Computed values

MnRu3Si4 (P21) | PBEsol+DMFT at 600 K with a fixed double counting | minimum of the magnetic-ion character at the VBM and at the CBM (DMFT, 0 if gapless or if the gap is set by a wide band) 0.00 %
ZnFeZr₂ (Fm-3m, #225), double counting: fixed, bands: pbesol, kelvin: 600 | PBEsol+DMFT at 600 K with a fixed double counting | minimum of the magnetic-ion character at the VBM and at the CBM (DMFT, 0 if gapless or if the gap is set by a wide band) 0.00 %
Co2FeSi (Fm-3m) | PBEsol+DMFT at 600 K with a fixed double counting | minimum of the magnetic-ion character at the VBM and at the CBM (DMFT, 0 if gapless or if the gap is set by a wide band) 0.00 % | site-averaged persistent magnetic moment μ_Fe in DMFT 2.51 μB
Cu3FeGaRh3O9 (P3m1), double counting: following, bands: pbesol, kelvin: 600 | PBEsol+DMFT at 600 K | minimum of the magnetic-ion character at the VBM and at the CBM (DMFT, 0 if gapless or if the gap is set by a wide band) 0.00 %